Computed values

Calculations on LaCoNiSi2 [#119] with r2SCAN meta-GGA yield a d ln μ/d ln V of the magnetic moment μ of 0.72 and a bulk modulus under hydrostatic loading of 120 GPa.